Simulation summary

Compound, Symmetry, Case, Theory, Remark, Result
AlC₂Hf₄Sn, P6̄m2, -, r²SCAN, -, plasma frequency ωp 4.3 eV; root mean square electron velocity on the Fermi surface 0.65 ×10⁶ m/s; logarithmic moment ωln of the Eliashberg function 20 meV; λ-weighted rms phonon frequency √⟨ω²⟩ 30 meV; electron-phonon coupling constant λ times mean square phonon energy 240 meV²; phonon energy at 50% of the integrated e-ph coupling strength λ 18 meV
B2 InY, -, "(110) surface plane, outermost layer InY, subsurface InY", r²SCAN, -, direction-averaged surface stress (tensile positive) 1.5 N/m
OPtZr₆, P1̄, -, r²SCAN, -, shortest Zr–O distance 2.19 Å; shortest Zr–Pt distance 2.71 Å
CN₄O₂Rb, C2/c, -, "a calculation of effective masses (r2SCAN on HSE06's structure, without spin-orbit coupling)", or more, electron effective mass in the heaviest direction 50 m_0; effective hole mass mh* along the direction of largest mass 50 m_0
AgF₂Ni, R3̄m, "(112̄0) surface plane, d_slab = 4.4 Å", AM05, doubtful, electronic density of states near the Fermi level (within about 0.2 eV) 0.440 states/eV per atom; DOS spin polarization near EF -85.83 %
RbLiCe2S4, Cmcm, at 600 K, r2SCAN+rVV10, -, "κL ∥ a (within one 100 nm grain) 1.4 W/m·K; b-axis lattice thermal conductivity of a single 100 nm grain 0.77 W/m·K; single-grain lattice thermal conductivity κl (c axis, 100 nm grain) 0.84 W/m·K"
Sc6MgCu5, Cmmm, -, r²SCAN, -, shortest Sc–Cu distance 2.77 Å; shortest Sc–Mg distance 2.91 Å
YSc2N3, Immm, -, r²SCAN, -, convex hull distance ΔE_hull 62 meV per atom; cohesive energy of the solid 6.47 eV per atom; D_calc 4.89 g/cm³